Calculated properties

Co2 Fe1 Ga4 Mn1 (C2/m, No. 12)
functional: r2SCAN
Ga 4s PDOS per atom integrated over occupied states: 1.1
centroid of the occupied Ga 4s PDOS (E_F = 0): -7.74 eV
Ga 4p PDOS per atom integrated over occupied states: 2.5
centroid of the occupied Ga 4p PDOS (E_F = 0): -4.49 eV

Ba1 N2 Ti1(001) (P4/nmm, No. 129)
functional: r2SCAN
VBM depth below vacuum: 1.78 eV

La2 Ni1 Te1 (R-3m, No. 166)
functional: r2SCAN+rVV10
abs(C_Q) for Ni: 4.49 MHz
max. NQR freq. (Ni): 2.24 MHz
principal EFG component V_zz at the Te site: 4.68 ×10²¹ V/m²
asymmetry parameter η of the Te EFG tensor: 0.00

PdCrTiO6 (P42nm)
functional: r2SCAN shifted to the HSE06 gap
calculated E_onset − E_g: 0.01 eV
E_onset (direct absorption, α = 10/μm): 2.00 eV
589 nm absorption coefficient due to k-conserving transitions: 13 per μm
theoretical maximum power conversion efficiency of a 0.5 μm thick solar cell from direct absorption: 23.7 %

Au6In (P4/mmm)
functional: r2SCAN
average Bader charge of Au: -0.16 e
average Bader charge of In: 0.95 e

Ca2 In2 Mg15 (R-3m, No. 166)
functional: r2SCAN
In 5s PDOS per atom integrated over occupied states: 1.6
centroid of the occupied In 5s PDOS (E_F = 0): -5.42 eV
In 5p PDOS per atom integrated over occupied states: 3.4
centroid of the occupied In 5p PDOS (E_F = 0): -2.43 eV

wurtzite InN (P63mc)
functional: HSE06+D3
ε_∞: 6.94
experiment: electronic permittivity = 8.4

ordered KLaS0.5Se1.5 (P3m1, No. 156)
functional: PBEsol
remark: without LO-TO splitting
highest phonon wavenumber at q = 0 (without LO–TO splitting): 233 cm^-1